DFT results

| Compound | Space group | Method | Result |
|---|---|---|---|
| Ba3SiTe5 | Pnma | r2SCAN+rVV10 | magnetic moment 0.00 μB/formula unit |
| scandium nickel silicide (ScNiSi) | Pnma | r2SCAN meta-GGA | net magnetisation per formula unit 0.00 μ_B |